Simulation summary

r2SCAN+rVV10 shifted to the HSE06 gap run on C12H8N2O9P2VZn2 (P-1) finished: long-wavelength refractive index = 1.77, electronic dielectric constant = 3.15, n at 589 nm = 1.81, zero-frequency electronic birefringence Δn(0) = 0.349, birefringence (λ = 589 nm) = 0.391, reciprocal dispersive power = 29
r2SCAN+rVV10 shifted to the HSE06 gap run on C16H10O10Zn2 (P-1) finished: long-wavelength refractive index = 1.86, electronic dielectric constant = 3.46, n at 589 nm = 1.95, zero-frequency electronic birefringence Δn(0) = 0.491, birefringence (λ = 589 nm) = 0.620, reciprocal dispersive power = 12
r2SCAN+rVV10 shifted to the HSE06 gap run on C14H18Cl2N2O2Ti (Cc) finished: long-wavelength refractive index = 1.74, electronic dielectric constant = 3.04, n at 589 nm = 1.78, zero-frequency electronic birefringence Δn(0) = 0.118, birefringence (λ = 589 nm) = 0.129, reciprocal dispersive power = 25
r2SCAN+rVV10 shifted to the HSE06 gap run on P2 Ra1 Th1 (R-3m) finished: long-wavelength refractive index = 3.31, electronic dielectric constant = 11.0, n at 589 nm = 3.21, zero-frequency electronic birefringence Δn(0) = 0.096, birefringence (λ = 589 nm) = 0.311, direct optical absorption onset E_onset at 1 μm⁻¹ = 1.00 eV
r2SCAN shifted to the HSE06 gap with spin–orbit coupling run on RhI3 (rhodium(III) iodide) (R-3) finished: long-wavelength refractive index = 2.90, electronic dielectric constant = 8.42, n at 589 nm = 3.96, zero-frequency electronic birefringence Δn(0) = 0.200, birefringence (λ = 589 nm) = 0.402, direct optical absorption onset E_onset at 1 μm⁻¹ = 1.97 eV
r2SCAN+rVV10 shifted to the HSE06 gap run on Ag1 Br6 Li2 Sc1 (R3) finished: long-wavelength refractive index = 1.98, electronic dielectric constant = 3.91, n at 589 nm = 2.04, zero-frequency electronic birefringence Δn(0) = 0.008, birefringence (λ = 589 nm) = 0.013, reciprocal dispersive power = 20
r2SCAN+rVV10 shifted to the HSE06 gap run on C20H22AuF6N2O6Sb (P-1) finished: long-wavelength refractive index = 1.73, electronic dielectric constant = 2.99, n at 589 nm = 1.79, zero-frequency electronic birefringence Δn(0) = 0.467, birefringence (λ = 589 nm) = 0.562, reciprocal dispersive power = 15
r2SCAN+U shifted to the HSE06 gap run on Ge1 Ir1 Ni1 O6 (P-31c) finished: long-wavelength refractive index = 3.02, electronic dielectric constant = 9.12, n at 589 nm = 3.75, zero-frequency electronic birefringence Δn(0) = 0.412, birefringence (λ = 589 nm) = 0.771, direct optical absorption onset E_onset at 1 μm⁻¹ = 1.48 eV
r2SCAN+U shifted to the HSE06 gap run on F6 Mo1 Na1 Sn1 (P-31c) finished: long-wavelength refractive index = 1.69, electronic dielectric constant = 2.84, n at 589 nm = 1.73, zero-frequency electronic birefringence Δn(0) = 0.004, birefringence (λ = 589 nm) = 0.000, reciprocal dispersive power = 22
r2SCAN shifted to the HSE06 gap run on Bi15 O48 Sr1 Ti12 (P1) finished: long-wavelength refractive index = 2.53, electronic dielectric constant = 6.38, n at 589 nm = 2.54, zero-frequency electronic birefringence Δn(0) = 0.118, birefringence (λ = 589 nm) = 0.136, direct optical absorption onset E_onset at 1 μm⁻¹ = 0.89 eV
r2SCAN+rVV10 shifted to the HSE06 gap run on C12H12N2O8S (P-1) finished: long-wavelength refractive index = 1.71, electronic dielectric constant = 2.94, n at 589 nm = 1.75, zero-frequency electronic birefringence Δn(0) = 0.281, birefringence (λ = 589 nm) = 0.307, reciprocal dispersive power = 30
r2SCAN+rVV10 shifted to the HSE06 gap run on CH5BN2S (Pnma) finished: long-wavelength refractive index = 1.80, electronic dielectric constant = 3.26, n at 589 nm = 1.85, zero-frequency electronic birefringence Δn(0) = 0.310, birefringence (λ = 589 nm) = 0.348, reciprocal dispersive power = 26
r2SCAN shifted to the HSE06 gap run on Ga2 O7 Ra1 Sb2 (R32) finished: long-wavelength refractive index = 1.83, electronic dielectric constant = 3.35, n at 589 nm = 1.87, zero-frequency electronic birefringence Δn(0) = 0.070, birefringence (λ = 589 nm) = 0.085, reciprocal dispersive power = 26
r2SCAN shifted to the HSE06 gap run on Bi2CmO4At (P4/mmm) finished: long-wavelength refractive index = 2.50, electronic dielectric constant = 6.26, n at 589 nm = 2.71, zero-frequency electronic birefringence Δn(0) = 0.137, birefringence (λ = 589 nm) = 0.239, direct optical absorption onset E_onset at 1 μm⁻¹ = 2.34 eV
r2SCAN+U shifted to the HSE06 gap run on SrCa3Mn3TiO12 (Amm2) finished: long-wavelength refractive index = 2.45, electronic dielectric constant = 6.01, n at 589 nm = 2.69, zero-frequency electronic birefringence Δn(0) = 0.022, birefringence (λ = 589 nm) = 0.055, direct optical absorption onset E_onset at 1 μm⁻¹ = 2.50 eV
r2SCAN shifted to the HSE06 gap run on F6 Ge1 Pd1 (P-31c) finished: long-wavelength refractive index = 1.57, electronic dielectric constant = 2.47, n at 589 nm = 1.59, zero-frequency electronic birefringence Δn(0) = 0.017, birefringence (λ = 589 nm) = 0.021, reciprocal dispersive power = 46
r2SCAN shifted to the HSE06 gap run on RbV2O6H (C2/c) finished: long-wavelength refractive index = 1.77, electronic dielectric constant = 3.15, n at 589 nm = 1.82, zero-frequency electronic birefringence Δn(0) = 0.086, birefringence (λ = 589 nm) = 0.087, reciprocal dispersive power = 23
r2SCAN shifted to the HSE06 gap run on Cs1 Na2 Np1 O5 (Immm) finished: long-wavelength refractive index = 1.90, electronic dielectric constant = 3.62, n at 589 nm = 1.96, zero-frequency electronic birefringence Δn(0) = 0.051, birefringence (λ = 589 nm) = 0.032, reciprocal dispersive power = 19
r2SCAN shifted to the HSE06 gap run on ZrGeO4 (zirconium germanate) (I4_1/amd) finished: long-wavelength refractive index = 1.95, electronic dielectric constant = 3.80, n at 589 nm = 1.98, zero-frequency electronic birefringence Δn(0) = 0.079, birefringence (λ = 589 nm) = 0.081, reciprocal dispersive power = 45
r2SCAN shifted to the HSE06 gap run on Cs1 F6 Hf1 In1 (P312) finished: long-wavelength refractive index = 1.54, electronic dielectric constant = 2.38, n at 589 nm = 1.57, zero-frequency electronic birefringence Δn(0) = 0.011, birefringence (λ = 589 nm) = 0.005, reciprocal dispersive power = 29
r2SCAN shifted to the HSE06 gap run on K1 Pa1 Pt1 S3 (Cmcm) finished: long-wavelength refractive index = 2.84, electronic dielectric constant = 8.08, n at 589 nm = 3.75, zero-frequency electronic birefringence Δn(0) = 0.726, birefringence (λ = 589 nm) = 2.211, direct optical absorption onset E_onset at 1 μm⁻¹ = 1.65 eV
r2SCAN+rVV10 shifted to the HSE06 gap run on (C3H6O)(Br2) (C2/c) finished: long-wavelength refractive index = 1.81, electronic dielectric constant = 3.27, n at 589 nm = 1.89, zero-frequency electronic birefringence Δn(0) = 0.441, birefringence (λ = 589 nm) = 0.556, reciprocal dispersive power = 12
r2SCAN+rVV10 shifted to the HSE06 gap run on Cl2 F6 Ga2 Pb1 (P-3m1) finished: long-wavelength refractive index = 1.56, electronic dielectric constant = 2.43, n at 589 nm = 1.58, zero-frequency electronic birefringence Δn(0) = 0.058, birefringence (λ = 589 nm) = 0.062, reciprocal dispersive power = 46
r2SCAN shifted to the HSE06 gap run on KNO2 (P21/c) finished: long-wavelength refractive index = 1.50, electronic dielectric constant = 2.24, n at 589 nm = 1.51, zero-frequency electronic birefringence Δn(0) = 0.255, birefringence (λ = 589 nm) = 0.273, reciprocal dispersive power = 40; vs lab value: KNO2 (R-3m): refractive index 1.4 (at 589 nm, along c)